First-principles data

FrK2AgAu2Sb2 (C2/m) was studied in PBEsol, where its extinction coefficient at 193 nm equals 1.348.